Computed values

At the r²SCAN level, Al4W (Cm) shows a unit cell volume (30 atoms) of 476.1 Å³.

According to r²SCAN, AsKS2 (P-3m1) has a unit cell volume (4 atoms) of 92.63 Å³.

At the GGA-PBEsol level, O4OsRb3 (I4/mmm) shows a volume of the unit cell (16 atoms) of 315.1 Å³.

According to MACE-MPA-0 (machine-learned potential), TaTiC2 (P4/mmm) has a volume of the conventional unit cell (4 atoms) of 42.69 Å³ and a volume per atom of 10.67 Å³.

According to r2SCAN+D4, K2IBr (P4/mmm) has a conventional cell volume of 139.8 Å³, a number of formula units Z of 1 and a volume per atom of 34.95 Å³.

At the GGA-PBEsol level, hollandite-type manganese dioxide (remark: not the ground state) shows a conventional cell volume (24 atoms) of 267.9 Å³.

At the SCAN level, chalcopyrite cadmium germanium arsenide shows a unit cell volume (Z = 4) of 402.8 Å³.

According to r2SCAN+rVV10, HfPbS3 (R3c) has a cell volume (hexagonal axes, Z = 6) of 708.0 Å³.